When 15R-SiC is calculated with RPBE, the unit cell volume (hexagonal axes) is 318.8 Å³ and the number of formula units Z is 15. We ran r²SCAN on LuTeF (R3̄m, no. 166) and found that its unit cell volume (hexagonal axes) is 416.1 Å³ and its number of atoms in the cell is 18. We ran SevenNet-l3i5 (machine-learned potential) on Sc₂InSe (R3̄m, no. 166) and found that its unit cell volume (hexagonal axes, Z = 3) is 264.4 Å³ and its volume per atom is 22.03 Å³. We ran r2SCAN+rVV10 on KAgO (I4/mmm, no. 139) and found that its unit cell volume is 514.1 Å³, its number of formula units Z is 8 and its volume per atom is 21.42 Å³. We ran SevenNet-0 (machine-learned potential) on TiNb₂Ru₃ (P3̄m1, no. 164) and found that its unit cell volume (Z = 1) is 94.15 Å³. We ran PBEsol on Ca₂AgGa (Amm2, no. 38) and found that its unit cell volume is 205.7 Å³ and its number of atoms in the cell is 8. We ran vdW-DF2 on TiS (P-6m2) and found that its unit cell volume (2 atoms) is 32.39 Å³ and its volume per atom is 16.19 Å³. When Co₉AgSn₂ (P3̄m1, no. 164) is calculated with MACE-MPA-0 (machine-learned potential), the unit cell volume (Z = 1) is 155.1 Å³. We ran r²SCAN on ZrCoRh₂ (P4/mmm, no. 123) and found that its unit cell volume (Z = 1) is 59.56 Å³. We ran SevenNet-l3i5 (machine-learned potential) on Y₃TiCo₈ (R3m, no. 160) and found that its unit cell volume (hexagonal axes) is 518.1 Å³, its number of formula units Z is 3 and its volume per atom is 14.39 Å³. When Li2CsCl3 (Immm) is calculated with PBEsol, the unit cell volume is 284.7 Å³, the number of atoms in the cell is 12 and the volume per atom is 23.73 Å³. When ZrTiSb₂ (P2₁, no. 4) is calculated with r2SCAN+SOC, the unit cell volume is 170.6 Å³ and the number of formula units Z is 2. We ran r²SCAN on Ba3AlAs3 (Cmce) and found that its unit cell volume (56 atoms) is 1844 Å³. We ran HISS+SOC on Ag₂LiAsTe₄ (I4̄, no. 82) and found that its unit cell volume is 495.0 Å³ and its number of atoms in the cell is 16. When BaMg₂(PO₄)₂ (R3̄, no. 148) is calculated with r²SCAN, the unit cell volume (hexagonal axes, 39 atoms) is 471.1 Å³ and the volume per atom is 12.08 Å³. When FePd4Pt4 (C2/m) is calculated with MACE-MPA-0 (machine-learned potential), the unit cell volume is 272.8 Å³ and the number of atoms in the cell is 18.